Computed values

Calculations on rhombohedral Ca3Hf3MoN8 (No. 166) with DFT-r2SCAN yield a V_zz(Ca) of -3.13 ×10²¹ V/m², a Ca quadrupolar asymmetry parameter η_Q of 0.14, a size of the Ca NMR quadrupolar coupling C_Q of 3.09 MHz, a highest nuclear quadrupole resonance frequency of calcium of 0.660 MHz, a V_zz(Hf) of -9.46 ×10²¹ V/m² and a Hf quadrupolar asymmetry parameter η_Q of 0.96. Calculations on tetragonal BaAuZn2Ga (No. 107) with DFT-r2SCAN yield a V_zz(Ba) of 2.43 ×10²¹ V/m², a Ba quadrupolar asymmetry parameter η_Q of 0.00, a size of the Ba NMR quadrupolar coupling C_Q of 13.9 MHz, a highest nuclear quadrupole resonance frequency of barium of 6.94 MHz, a V_zz(Zn) of -2.72 ×10²¹ V/m² and a Zn quadrupolar asymmetry parameter η_Q of 0.64. Calculations on Ti2Fe2IrPdAl2 (P-4m2) with DFT-r2SCAN yield a V_zz(Ti) of -1.44 ×10²¹ V/m², a Ti quadrupolar asymmetry parameter η_Q of 0.97, a size of the Ti NMR quadrupolar coupling C_Q of 8.57 MHz, a highest nuclear quadrupole resonance frequency of titanium of 1.65 MHz, a V_zz(Pd) of 0.90 ×10²¹ V/m² and a Pd quadrupolar asymmetry parameter η_Q of 0.54. Calculations on tetragonal NaGaTe2 (No. 140) with r2SCAN+rVV10 yield a V_zz(Na) of 0.28 ×10²¹ V/m², a Na quadrupolar asymmetry parameter η_Q of 0.00, a size of the Na NMR quadrupolar coupling C_Q of 0.714 MHz, a highest nuclear quadrupole resonance frequency of sodium of 0.357 MHz, a V_zz(Ga) of -0.83 ×10²¹ V/m² and a Ga quadrupolar asymmetry parameter η_Q of 0.00. Calculations on RhIr3Al4 (I4/mmm) with DFT-r2SCAN yield a V_zz(Rh) of 0.61 ×10²¹ V/m², a Rh quadrupolar asymmetry parameter η_Q of 0.00, a V_zz(Al) of 0.23 ×10²¹ V/m², an Al quadrupolar asymmetry parameter η_Q of 0.94, a size of the Al NMR quadrupolar coupling C_Q of 0.825 MHz and a highest nuclear quadrupole resonance frequency of aluminum of 0.220 MHz. With r2SCAN+rVV10, we obtain for monoclinic C10H12AgN5O3 (No. 15) a V_zz(Ag) of -24.5 ×10²¹ V/m² and an Ag quadrupolar asymmetry parameter η_Q of 0.31. Calculations on tetragonal CaMgAu6 (No. 123) with DFT-r2SCAN yield a V_zz(Ca) of 0.15 ×10²¹ V/m², a Ca quadrupolar asymmetry parameter η_Q of 0.00, a size of the Ca NMR quadrupolar coupling C_Q of 0.152 MHz, a highest nuclear quadrupole resonance frequency of calcium of 0.033 MHz, a V_zz(Mg) of -0.23 ×10²¹ V/m² and a Mg quadrupolar asymmetry parameter η_Q of 0.00. Calculations on YMgRh (Pnma) with DFT-r2SCAN yield a V_zz(Y) of 3.50 ×10²¹ V/m², an Y quadrupolar asymmetry parameter η_Q of 0.14, a V_zz(Mg) of -0.67 ×10²¹ V/m², a Mg quadrupolar asymmetry parameter η_Q of 0.16, a size of the Mg NMR quadrupolar coupling C_Q of 3.21 MHz and a highest nuclear quadrupole resonance frequency of magnesium of 0.958 MHz. Calculations on Sc2MgAg3 (P4/mmm) with DFT-r2SCAN yield a V_zz(Sc) of -0.28 ×10²¹ V/m², a Sc quadrupolar asymmetry parameter η_Q of 0.00, a size of the Sc NMR quadrupolar coupling C_Q of 1.48 MHz, a highest nuclear quadrupole resonance frequency of scandium of 0.316 MHz, a V_zz(Mg) of -0.35 ×10²¹ V/m² and a Mg quadrupolar asymmetry parameter η_Q of 0.00. With r2SCAN+rVV10, we obtain for monoclinic InBi2 (No. 11) a V_zz(In) of 6.76 ×10²¹ V/m², an In quadrupolar asymmetry parameter η_Q of 0.93, a size of the In NMR quadrupolar coupling C_Q of 126 MHz and a highest nuclear quadrupole resonance frequency of indium of 19.5 MHz. Calculations on Sc3Hf2TiN6 (C2/m) with DFT-r2SCAN yield a V_zz(Hf) of 1.33 ×10²¹ V/m², a Hf quadrupolar asymmetry parameter η_Q of 0.39, a size of the Hf NMR quadrupolar coupling C_Q of 109 MHz, a highest nuclear quadrupole resonance frequency of hafnium of 22.9 MHz, a V_zz(Ti) of -0.64 ×10²¹ V/m² and a Ti quadrupolar asymmetry parameter η_Q of 0.75. With DFT-r2SCAN, we obtain for Mn2Au4Zn3 (C2/m) a V_zz(Mn) of 1.56 ×10²¹ V/m², a Mn quadrupolar asymmetry parameter η_Q of 0.03, a size of the Mn NMR quadrupolar coupling C_Q of 12.4 MHz and a highest nuclear quadrupole resonance frequency of manganese of 3.73 MHz. Calculations on SrCaPt10 (Pmmm) with DFT-r2SCAN yield a V_zz(Sr) of 6.83 ×10²¹ V/m², a Sr quadrupolar asymmetry parameter η_Q of 0.00, a size of the Sr NMR quadrupolar coupling C_Q of 50.4 MHz, a highest nuclear quadrupole resonance frequency of strontium of 8.40 MHz, a V_zz(Ca) of 3.27 ×10²¹ V/m² and a Ca quadrupolar asymmetry parameter η_Q of 0.03. With DFT-r2SCAN, we obtain for tetragonal WMoSn (No. 139) a V_zz(W) of 8.85 ×10²¹ V/m², a W quadrupolar asymmetry parameter η_Q of 0.00, a V_zz(Mo) of -1.43 ×10²¹ V/m², a Mo quadrupolar asymmetry parameter η_Q of 0.00, a size of the Mo NMR quadrupolar coupling C_Q of 0.763 MHz and a highest nuclear quadrupole resonance frequency of molybdenum of 0.229 MHz. Calculations on triclinic Mn2O(PO4) (No. 2) with r2SCAN+U yield a V_zz(P) of 1.50 ×10²¹ V/m² and a P quadrupolar asymmetry parameter η_Q of 0.48. Calculations on triclinic C16H11N4O3Re (No. 2) with r2SCAN+rVV10 yield a V_zz(Re) of 8.26 ×10²¹ V/m², a Re quadrupolar asymmetry parameter η_Q of 0.97, a size of the Re NMR quadrupolar coupling C_Q of 387 MHz and a highest nuclear quadrupole resonance frequency of rhenium of 103 MHz.